Q: What does LDA give for Hg$_{3}$Pb$_{2}$Te$_{5}$ (I$\bar{4}$m2)?
A: The cell volume is 760.9 Å³ and the number of atoms in the cell is 20.

Task: estimate the PBE result for TmNi2Be3 (P6/mmm).
Answer: cell volume 72.30 Å³ and number of atoms in the cell 6

Task: estimate the LDA result for NbRhNi4 (F-43m).
Answer: cell volume (24 atoms) 276.8 Å³

Task: estimate the r²SCAN result for Ru$_{6}$Nb$_{7}$B$_{8}$ (P6/m).
Answer: cell volume 245.5 Å³, number of formula units Z 1 and volume per atom 11.69 Å³